Simulation summary

Pm-3m LiTl(111) on I4mm Pb2ZrTiO6(110) [perovskite (100)] / r2SCAN+rVV10 (remark: this method failed a lab check: work of separation) / ideal work of separation 1.28 J m-2
tetragonal NdSF(001) on hexagonal MoS2(0001), coincidence cell 2 / r2SCAN+rVV10 / ideal work of separation 0.298 J m-2 / shortest interfacial contact distance 3.45 Å / interface dipole potential step ΔV -0.104 eV
hexagonal WC(10-10) on cubic In2O3(110), coincidence cell 2 / r2SCAN+rVV10 (remark: this method failed a lab check: work of separation) / ideal work of separation 1.83 J m-2
MgGa2O4(001) (spinel structure) with a W(110) overlayer / r2SCAN+rVV10 (remark: this method failed a lab check: a work of adhesion's change between two substrates) / ideal work of separation 1.36 J m-2 / work of adhesion W_ad (at most 2γ_metal) 1.36 J m-2 / wetting angle 131 deg
monoclinic Nb2O5(111) on rhombohedral BaNiF6(10-10) / r2SCAN+rVV10 / ideal work of separation 0.64 J m-2 / shortest interfacial contact distance 2.25 Å / interface dipole potential step ΔV 0.23 eV
cubic Au(111) on rhombohedral BiI3(0001) / r2SCAN+rVV10 (remark: this method failed a lab check: work of separation) / ideal work of separation 0.433 J m-2
cubic NdSe(100) on monoclinic V2O5(001) / r2SCAN+rVV10 (remark: this method failed a lab check: work of separation) / ideal work of separation 2.70 J m-2
P6422 TaSi2(0001) on R-3 ZnPtF6(01-12) / r2SCAN+rVV10 (remark: this method failed a lab check: work of separation) / ideal work of separation 2.22 J m-2
cubic BeS(110) on hexagonal Na3As(10-11), coincidence cell 3 / r2SCAN+rVV10 / ideal work of separation 0.404 J m-2 / shortest interfacial contact distance 2.18 Å / interface dipole potential step ΔV 1.47 eV
rhombohedral LiPb(10-11) on monoclinic InGa3N4(010) [wurtzite (11-20)] / r2SCAN+rVV10 (remark: this method failed a lab check: work of separation) / ideal work of separation 1.47 J m-2
TiN(001) on ZrO2(210) (polar orthorhombic hafnia structure) / r2SCAN+rVV10 (remark: this method failed a lab check: a work of adhesion's change between two substrates) / ideal work of separation 1.17 J m-2 / work of adhesion W_ad (at most 2γ_metal) 1.17 J m-2 / wetting angle 110 deg
cubic Ag(111) on orthorhombic Cu3Ge(100), coincidence cell 2 / r2SCAN+rVV10 / ideal work of separation 2.17 J m-2 / shortest interfacial contact distance 2.54 Å / junction contact potential -0.431 eV